DFT results

[HSE06 + SOC] orthorhombic HgGeS (Pmmn, No. 59): intrinsic Seebeck coefficient at 300 K with DOS scattering = -16 μV/K, intrinsic Seebeck coefficient at 600 K with DOS scattering = -19 μV/K, intrinsic Seebeck coefficient at 900 K with DOS scattering = -12 μV/K